Ag2 O8 Sr5 (I4/mmm); r²SCAN; root-mean-square displacement of silver along the c axis at 298 K: 0.078 Å; rms thermal displacement of Ag atoms normal to the c axis at 298 K: 0.070 Å; root-mean-square displacement of strontium along the c axis at 298 K: 0.091 Å; rms thermal displacement of Sr atoms normal to the c axis at 298 K: 0.090 Å; root-mean-square displacement of oxygen along the c axis at 298 K: 0.096 Å; rms thermal displacement of O atoms normal to the c axis at 298 K: 0.089 Å
Au6 Cu2 Zn1 (Fmmm); HSE12s (remark: doubtful: it relaxed to a cell whose proportions differ from the given one's by over 8%); computed energy band gap: 0.0 eV
Hg2 In1 Pb1 (P4/mmm); r²SCAN; heat of formation: 0.0 eV/atom
Fe1 V4 W1 (P4/mmm); r²SCAN; computed energy band gap: 0.0 eV